[r2SCAN+rVV10] AuInSe2 (I-42m), at 300 K: frequency at which the normalised accumulated lattice thermal conductivity reaches 50% = 24 1/cm, frequency at which the normalised accumulated lattice thermal conductivity reaches 90% = 55 1/cm
[DFT-r2SCAN] scheelite-type LuVO4 (No. 88), temp. 300 K: frequency at which the normalised accumulated lattice thermal conductivity reaches 50% = 63 1/cm, frequency at which the normalised accumulated lattice thermal conductivity reaches 90% = 256 1/cm
[DFT-r2SCAN] ilmenite CdTiO3 (No. 148), temp. 300 K: frequency at which the normalised accumulated lattice thermal conductivity reaches 50% = 56 1/cm, frequency at which the normalised accumulated lattice thermal conductivity reaches 90% = 201 1/cm
[DFT-r2SCAN] CaY2ZrO6 (No. 146), temp. 300 K: frequency at which the normalised accumulated lattice thermal conductivity reaches 50% = 63 1/cm, frequency at which the normalised accumulated lattice thermal conductivity reaches 90% = 157 1/cm
[r2SCAN+rVV10] beta-HfNCl, temp. 300 K: frequency at which the normalised accumulated lattice thermal conductivity reaches 50% = 71 1/cm, frequency at which the normalised accumulated lattice thermal conductivity reaches 90% = 173 1/cm
[r2SCAN+rVV10] La2Cl5 (No. 11), temp. 300 K: frequency at which the normalised accumulated lattice thermal conductivity reaches 50% = 41 1/cm, frequency at which the normalised accumulated lattice thermal conductivity reaches 90% = 88 1/cm
[DFT-r2SCAN] NdVO4 (I41/amd), at 600 K: frequency at which the normalised accumulated lattice thermal conductivity reaches 50% = 63 1/cm, frequency at which the normalised accumulated lattice thermal conductivity reaches 90% = 171 1/cm
[DFT-r2SCAN] Ba2YbSbO6 (No. 225), temp. 300 K: frequency at which the normalised accumulated lattice thermal conductivity reaches 50% = 80 1/cm, frequency at which the normalised accumulated lattice thermal conductivity reaches 90% = 167 1/cm
[DFT-r2SCAN] Co2Al9 (P21/c), at 600 K: frequency at which the normalised accumulated lattice thermal conductivity reaches 50% = 78 1/cm, frequency at which the normalised accumulated lattice thermal conductivity reaches 90% = 190 1/cm
[r2SCAN+rVV10] Ge2Te3 (No. 162), temp. 300 K: frequency at which the normalised accumulated lattice thermal conductivity reaches 50% = 30 1/cm, frequency at which the normalised accumulated lattice thermal conductivity reaches 90% = 62 1/cm
[DFT-r2SCAN] Nd3MnGaS7 (P63), at 300 K: frequency at which the normalised accumulated lattice thermal conductivity reaches 50% = 35 1/cm, frequency at which the normalised accumulated lattice thermal conductivity reaches 90% = 77 1/cm
[DFT-r2SCAN] Er(SeO3)Cl (No. 62), temp. 300 K: frequency at which the normalised accumulated lattice thermal conductivity reaches 50% = 45 1/cm, frequency at which the normalised accumulated lattice thermal conductivity reaches 90% = 144 1/cm
[DFT-r2SCAN] B1 NbC, temp. 600 K: frequency at which the normalised accumulated lattice thermal conductivity reaches 50% = 157 1/cm, frequency at which the normalised accumulated lattice thermal conductivity reaches 90% = 209 1/cm
[r2SCAN+rVV10] NiMnFeS3 (No. 11), temp. 300 K: frequency at which the normalised accumulated lattice thermal conductivity reaches 50% = 38 1/cm, frequency at which the normalised accumulated lattice thermal conductivity reaches 90% = 94 1/cm
[DFT-r2SCAN] Sr5Ag2O8 (No. 139), temp. 300 K: frequency at which the normalised accumulated lattice thermal conductivity reaches 50% = 54 1/cm, frequency at which the normalised accumulated lattice thermal conductivity reaches 90% = 301 1/cm
[DFT-r2SCAN] Ta3Al2C (No. 213), temp. 300 K: frequency at which the normalised accumulated lattice thermal conductivity reaches 50% = 66 1/cm, frequency at which the normalised accumulated lattice thermal conductivity reaches 90% = 116 1/cm
[r2SCAN+rVV10] YInS3 (No. 11), temp. 300 K: frequency at which the normalised accumulated lattice thermal conductivity reaches 50% = 29 1/cm, frequency at which the normalised accumulated lattice thermal conductivity reaches 90% = 128 1/cm
[r2SCAN+rVV10] Cd2SnAs4 (No. 62), temp. 300 K: frequency at which the normalised accumulated lattice thermal conductivity reaches 50% = 24 1/cm, frequency at which the normalised accumulated lattice thermal conductivity reaches 90% = 66 1/cm
[DFT-r2SCAN] LaCu3S3 (No. 148), temp. 300 K: frequency at which the normalised accumulated lattice thermal conductivity reaches 50% = 40 1/cm, frequency at which the normalised accumulated lattice thermal conductivity reaches 90% = 76 1/cm
[r2SCAN+rVV10] Sn3TeSe8 (No. 166), temp. 300 K: frequency at which the normalised accumulated lattice thermal conductivity reaches 50% = 35 1/cm, frequency at which the normalised accumulated lattice thermal conductivity reaches 90% = 85 1/cm
[DFT-r2SCAN] Sr3MgSi2O8 (No. 15), temp. 300 K: frequency at which the normalised accumulated lattice thermal conductivity reaches 50% = 75 1/cm, frequency at which the normalised accumulated lattice thermal conductivity reaches 90% = 275 1/cm
[DFT-r2SCAN] CuAlS2 (P-4m2), at 600 K: frequency at which the normalised accumulated lattice thermal conductivity reaches 50% = 45 1/cm, frequency at which the normalised accumulated lattice thermal conductivity reaches 90% = 149 1/cm
[r2SCAN+U] NiAlCrO4 (No. 76), temp. 300 K: frequency at which the normalised accumulated lattice thermal conductivity reaches 50% = 92 1/cm, frequency at which the normalised accumulated lattice thermal conductivity reaches 90% = 281 1/cm
[r2SCAN+U] ZnCoSi2O6 (No. 15), temp. 300 K: frequency at which the normalised accumulated lattice thermal conductivity reaches 50% = 68 1/cm, frequency at which the normalised accumulated lattice thermal conductivity reaches 90% = 257 1/cm
[r2SCAN+rVV10] Ba6TeS5 (No. 12), temp. 300 K: frequency at which the normalised accumulated lattice thermal conductivity reaches 50% = 31 1/cm, frequency at which the normalised accumulated lattice thermal conductivity reaches 90% = 74 1/cm
[DFT-r2SCAN] Sm2US5 (Pnma), at 300 K: frequency at which the normalised accumulated lattice thermal conductivity reaches 50% = 39 1/cm, frequency at which the normalised accumulated lattice thermal conductivity reaches 90% = 99 1/cm
[DFT-r2SCAN] Sm2SiO4Te (Pbcm), at 300 K: frequency at which the normalised accumulated lattice thermal conductivity reaches 50% = 57 1/cm, frequency at which the normalised accumulated lattice thermal conductivity reaches 90% = 172 1/cm
[DFT-r2SCAN] ordered Mg2Ge0.5Si0.5 (No. 166), temp. 600 K: frequency at which the normalised accumulated lattice thermal conductivity reaches 50% = 84 1/cm, frequency at which the normalised accumulated lattice thermal conductivity reaches 90% = 222 1/cm
[r2SCAN+U] LaCoIrO6 (P312), at 600 K: frequency at which the normalised accumulated lattice thermal conductivity reaches 50% = 68 1/cm, frequency at which the normalised accumulated lattice thermal conductivity reaches 90% = 270 1/cm
[DFT-r2SCAN] antifluorite Mg2Si, temp. 300 K: frequency at which the normalised accumulated lattice thermal conductivity reaches 50% = 130 1/cm, frequency at which the normalised accumulated lattice thermal conductivity reaches 90% = 237 1/cm
[DFT-r2SCAN] Cu2ZnO4 (No. 88), temp. 600 K: frequency at which the normalised accumulated lattice thermal conductivity reaches 50% = 64 1/cm, frequency at which the normalised accumulated lattice thermal conductivity reaches 90% = 198 1/cm
[DFT-r2SCAN] Y2TeO6 (P21/c), at 600 K: frequency at which the normalised accumulated lattice thermal conductivity reaches 50% = 55 1/cm, frequency at which the normalised accumulated lattice thermal conductivity reaches 90% = 240 1/cm